Calculated properties

When the P_{S} defect in 1T-ZrS₂ (at the defect's most favorable μ limit) is calculated with r2SCAN+rVV10 with HSE06 band edges, the E_form (EF at midgap) is 1.11 eV.

We ran r2SCAN+rVV10 on AgCsSe [P6₃/mmc, No. 194] and found that its total magnetic moment per atom is 0.00 μB/atom.

When Rh₂MnHf₃ [P4/mmm, No. 123] is calculated with DFT-r2SCAN, the interband ε2 at 0.5 eV is 36, the interband ε2 at 0.75 eV is 25, the interband ε2 at 1 eV is 22, the interband ε2 at 1.25 eV is 24, the interband ε2 at 1.5 eV is 23 and the interband ε2 at 2 eV is 17.

When MgBe2ZnS4 [P-42m] is calculated with r2SCAN+D3(BJ)-ATM, the formation energy from the elements is -1.26 eV atom⁻¹.

When electron transport in SnGaAgTe₄ [I4̄, No. 82] is calculated with r2SCAN+SOC (remark: The undoped crystal's own electrons and holes change the coefficient by 10 μV/K or more up to 10¹⁹ per cm³ at 900 K, and the second set's often at heavier doping and lower temperature too. Those values hang on the gap, and on giving electrons and holes the same relaxation time. r2SCAN usually makes a gap too narrow. HSE06 gives these bands a gap of 0.96 eV), the peak relaxation-time-normalized power factor at 300 K with S at least 100 μV K⁻¹ in absolute value is 2.5 ×10¹⁰ W/(m K² s) and the peak relaxation-time-normalized power factor at 600 K with S at least 100 μV K⁻¹ in absolute value is 17 ×10¹⁰ W/(m K² s).

When holes in ruarsite (RuAsS) [P21/c] is calculated with HSE06+SOC, the S (600 K, doping 1e+18 cm⁻³) is 717 uV/K, the S (600 K, doping 1e+19 cm⁻³) is 519 uV/K, the S (600 K, doping 1e+20 cm⁻³) is 326 uV/K and the S (600 K, doping 1e+21 cm⁻³) is 154 uV/K.

When delafossite CuNdO₂ (evaluated at temperature T = 300 K) is calculated with DFT-r2SCAN, the Λ_median of heat-carrying phonons is 30 nm, the median group speed of heat-conducting phonon modes is 2.7 km/s and the median relaxation time τ of the heat carriers is 9.2 ps.

We ran r2SCAN+rVV10 on Mg₃AsP [P2₁/m, No. 11] and found that its energy above the convex hull is 100 meV/atom, its cohesive energy of the solid is 3.11 eV atom⁻¹ and its density ρ is 2.44 g/cc.

We ran DFT-r2SCAN on Co₃ZrSi₂ [C2/m, No. 12] and found that its largest atom-resolved magnetic moment is 0.99 μ_B, its net magnetization is 0.00 T, its modulus of the electron spin polarization P(EF) is 0.00 % and its energy of the lowest non-ferromagnetic order relative to the ferromagnetic state is -15 meV per magnetic atom.

When Pd₂IrSc₄ [R3̄m, No. 166] is calculated with DFT-r2SCAN, the bulk elastic modulus is 104 GPa.

We ran r2SCAN+U on FeCoF₆ [P1̄, No. 2] and found that its calculated VBM–CBM gap is 2.28 eV.

We ran DFT-r2SCAN on Pd₃NiSr₂As₄ [P4̄m2, No. 115] and found that its reflectance at 450 nm is 30 %, its reflectance at 550 nm is 46 %, its reflectance at 633 nm is 59 % and its reflectance at 650 nm is 60 %.